1. Cs2NpPu2Se6 (C2/m, #12): r²SCAN+rVV10 hole mass (at 2° from a) 20 m_e, hole mass (along b) 24 m_e